Calculated properties

1. TiTa2WN4 [P3m1]: DFT (PBEsol) lowest Γ-point phonon frequency excluding acoustic modes (imaginary reported as negative) 101.4 cm-1
2. VS2Cl2 [C2/m]: r2SCAN+rVV10 in-plane electron effective mass 4.8 m₀, density of states effective mass for electrons 3.9 m₀, N_c at 300 K 1.9e+20 per cm³, E(next same-spin CB) − E(lowest CB) 0.04 eV, effective hole mass 6.5 m₀, in-plane hole mass 5.2 m₀
3. Ti4AuAsC2 [P-6m2]: MACE-MPA-0 (machine-learned potential) lowest Γ-point phonon frequency excluding acoustic modes (imaginary reported as negative) 63.55 cm-1
4. W4MoN5 [P-6m2]: r2SCAN-L formation energy from the elements -0.22 eV per atom
5. SrPb2Br6 [R-3m]: r2SCAN+rVV10 distance to the convex hull 49 meV per atom, cohesive energy (E_coh) 3.36 eV per atom, volumetric mass density 5.10 g/cc, ΔH_f (incl. SOC) -1.397 eV per atom
6. Ba4CoTi2O10 [Cmce]: r2SCAN+U saturation magnetisation μ_0M_s 0.047 T
7. Ba2FeRhO6 [Fm-3m]: r2SCAN+U average QTAIM charge of Ba 1.59 e, average QTAIM charge of Fe 1.90 e, average QTAIM charge of Rh 1.77 e, average QTAIM charge of O -1.14 e
8. Pb5SSe4 [C2/m], biaxially strained by +2% in the (001) plane: hybrid DFT (HSE06) calculated bandgap energy 0.65 eV
9. CaPtZn11 [C2/m]: DFT (r2SCAN) interband ε_2 at 0.5 eV 149, interband ε_2 at 0.75 eV 83, interband ε_2 at 1 eV 46, interband ε_2 at 1.25 eV 33, interband ε_2 at 1.5 eV 28, interband ε_2 at 2 eV 19
10. TaPt5 [C2/m]: PBEsol+SOC density of states N(E) averaged over approximately E_F ± 0.2 eV 0.646 states/eV per atom
11. Ba2CuMoO6 [I4/mmm]: DFT (r2SCAN) volume per atom 13.3 Å³/atom
12. V2O5 (vanadia) [Pnma]: r2SCAN+rVV10 V-projected mean phonon frequency 393 cm-1, O-projected mean phonon frequency 430 cm-1
13. Rb2CaThS4 [P2/m]: DFT (r2SCAN) lowest Γ-point phonon frequency excluding acoustic modes (imaginary reported as negative) 63.08 cm-1, average high-frequency dielectric constant 4.124, polarization-averaged long-wavelength refractive index 2.031
14. WTeCl9 [P-1]: r2SCAN+U+rVV10 d_NN(W–Cl) 2.26 Å, d_NN(Te–Cl) 2.31 Å
15. TaCuGe2 [P4/nmm], (001) surface, slab: large: RPBE adsorption energy of atomic hydrogen at the GGA-RPBE level -0.25 eV, adsorption energy of atomic chlorine at the GGA-RPBE level -0.90 eV, RPBE adsorption energy of H relative to that of Cl 0.65 eV
16. CrRh [Cmmm]: DFT (r2SCAN) unscreened intraband plasma energy 4.27 eV, minimum unscreened ħω_p over polarizations 3.09 eV, first (lowest) plasmon energy 10.77 eV, solar energy absorption of an opaque layer 36 %, daylight transmittance of a 10 nm film 15 %, width of the energy range where the principal components of Re ε differ in sign 0.00 eV
17. cubic GaP(111)B/hexagonal PbI2(0001) [4H polytype] interface: r2SCAN+rVV10 with HSE06 band edges valence band discontinuity ΔE_v (positive if higher in GaP) 1.97 eV, conduction band discontinuity ΔE_c (positive if higher in GaP) 1.99 eV
18. Si5Ge4Sn [Imm2]: GFN1-xTB (tight binding) elastic-constant Debye temperature T_D 350.3 K
19. Cu2MnSiSSe3 [Cm]: PET-OMat-S (machine-learned potential) volume per atom 21.1 Å³/atom
20. chalcopyrite BeSiAs2 [I-42d], As self-interstitial, in the growth limit that most favours this defect: r2SCAN with HSE06 band edges (remark: further charges may be stable) ΔE_f(q = +1) with the Fermi energy at the VBM 3.44 eV, ΔE_f(q = 0) with the Fermi energy at the VBM 4.40 eV, ΔE_f(q = -1) with the Fermi energy at the VBM 5.29 eV, ΔE_f(q = -2) with the Fermi energy at the VBM 7.60 eV
21. Ta2Pd9Cu [P4/mmm]: DFT (r2SCAN) real part of the dielectric function at 633 nm 9.4, imaginary relative permittivity (2nk) at 633 nm 41
22. W/AlP(110) Schottky contact: r2SCAN with HSE06 band edges (remark: this method failed a lab check: a barrier's change between two contacts on one III–V crystal; this method failed a lab check: a barrier's change between two nitrides or other such compounds on Si or Ge) n-type barrier height 0.29 eV, p-type barrier height 1.97 eV
23. NaAgFeBr5 [C2/c]: r2SCAN+U+rVV10 d_NN(Fe–Br) 2.35 Å, d_NN(Ag–Br) 2.59 Å, d_NN(Na–Br) 2.84 Å
24. K2Pd3Se4 [Fddd]: r2SCAN+rVV10 volumetric mass density 5.30 g/cc, energy relative to competing phases -33 meV per atom, cohesive energy (E_coh) 3.67 eV per atom
25. β-mercuric sulfide [F-43m], antisite S on the Hg sublattice, in the growth limit that most favours this defect: r2SCAN+rVV10 with HSE06 band edges (remark: further charges may be stable) E_form (E_F at midgap) 1.12 eV
26. TiSnO3 [P2_1/m], missing Ti atom: hybrid DFT (HSE06) (remark: further charges may be stable) donor level (1+/0) above E_v 0.44 eV, donor ionization energy (1+/0) 2.65 eV, transition level (0/2-) above E_v 0.79 eV, transition level (0/2-) below E_c 2.29 eV, transition level (2-/4-) above E_v 2.31 eV, transition level (2-/4-) below E_c 0.78 eV
27. Mn3Co8Si5 [Pm-3m]: DFT (r2SCAN) unscreened intraband plasma energy 3.77 eV, solar energy absorption of an opaque layer 52 %, daylight transmittance of a 10 nm film 33 %, mean imaginary dielectric constant ε₂ due to interband transitions at wavelengths of 800 to 2500 nm 17
28. Ca3AuGa3 [C2/m]: DFT (r2SCAN) worst-axis resistivity scaling figure of merit ρ_0 × λ 30.5 ×10⁻¹⁶ Ω m²
29. LaFeB [P4/nmm]: r2SCAN+SOC iron orbital moment m_orb for S ∥ c 0.042 μ_B, μ_orb of Fe (spins ∥ a) 0.046 μ_B
30. HgCd3Cl8 [R-3m], Hg self-interstitial: DD-RSH-CAM (remark: further charges may be stable) double donor level (2+/1+) above E_v 3.49 eV, double donor level (2+/1+) below E_c 1.93 eV, donor level (1+/0) above E_v 3.62 eV, donor ionization energy (1+/0) 1.80 eV
31. Al3MoO6 [R3]: r2SCAN+U formation energy from the elements -2.96 eV per atom
32. C2H6OSe [P-1]: r2SCAN+rVV10 ΔE(VB1–VB2) 0.21 eV